Within MPB, on r2SCAN+rVV10 with the gap of HSE06, silver thioarsenate (Ag3AsS4) [No. 31] is found to have a shortest wavelength at which a waveguide's dispersion is anomalous of 892 nm.
Li2Mg2S3 [No. 166] was studied in MPB, on r2SCAN with the gap of HSE06, where its shortest wavelength at which a waveguide's dispersion is anomalous equals 629 nm.